We ran r²SCAN+SOC on Ba₃AlP₃ (P2₁/c) and found that its Eg (r2SCAN+SOC) is 1.55 eV.
We ran r²SCAN on MgTiNi₂Sn₂ (R3m) and found that its optical reflectivity R at 450 nm is 51 %, its optical reflectivity R at 550 nm is 50 %, its optical reflectivity R at 633 nm is 49 % and its optical reflectivity R at 650 nm is 48 %.
We ran HSE on Cl_O in Sr₂Al₆O₁₁ (Pnnm) (4g site at (0.06, 0.3, 0)) (remark: further charges may be stable) and found that its (−1/+1) CTL above the VBM is 4.87 eV and its (−1/+1) CTL below the CBM is 1.08 eV.
We ran r²SCAN on MgRhSi (Pnma) and found that its stiffness coefficient c11 is 211 GPa, its stiffness coefficient c12 is 70.3 GPa, its stiffness coefficient c13 is 93.5 GPa, its stiffness coefficient c22 is 233 GPa, its stiffness coefficient c23 is 122 GPa and its stiffness coefficient c33 is 237 GPa.